Calculations on Al2Ru2La (I4/mmm) with DFT (PBEsol) yield a lowest optical phonon at the zone centre (negative if imaginary) of 102.2 cm⁻¹.